Formula	Symmetry	Case	Theory	Mobility of electrons in the photodiode [cm²/(V s)]	Mobility of holes in the photodiode [cm²/(V s)]
PbGa2O5	C2/c	wavelength: 355, thickness: 2000, diameter: 80, bias: 5, gap: HSE06, bands: semilocal	AMSET (on r2SCAN's bands)	292.4	2.9